DFT results

Pd₃In₂Sn₃ (R-3m); HISS; unit-cell volume (hexagonal axes): 488.6 Å³; number of formula units Z: 3
PbGeSi (P-3m1); HISS; unit-cell volume (Z = 2): 157.4 Å³; volume per atom: 26.23 Å³
Nb3AlC (Pm-3m); LAK; unit-cell volume: 80.99 Å³; number of formula units Z: 1; volume per atom: 16.20 Å³
Ga₅N₄As (Imm2); HSE06; unit-cell volume (20 atoms): 263.0 Å³; volume per atom: 13.15 Å³
Ti2Fe4SnC (P4/mmm); LDA; unit-cell volume (Z = 1): 88.87 Å³
Hg₂Cd₃S₂Te₃ (R3m); PET-OMat-S (machine-learned potential); unit-cell volume (hexagonal axes): 973.1 Å³; number of formula units Z: 3; volume per atom: 32.44 Å³
InAl2NAs2 (Immm); HSE06; unit-cell volume (12 atoms): 189.7 Å³
Cd₂SSe (P4/nmm); rev-vdW-DF2; unit-cell volume (8 atoms): 174.5 Å³
IrB (Immm); PET-MAD-S 1.6 (machine-learned potential); unit-cell volume (8 atoms): 88.19 Å³; volume per atom: 11.02 Å³
PdReS₄ (Imma); r²SCAN+rVV10; unit-cell volume: 462.6 Å³; number of atoms in the cell: 24; volume per atom: 19.27 Å³
TiMo (Fd-3m); r²SCAN+SOC; unit-cell volume (16 atoms): 254.1 Å³
ScRhAu₂ (I4/mmm); r²SCAN; unit-cell volume (8 atoms): 133.1 Å³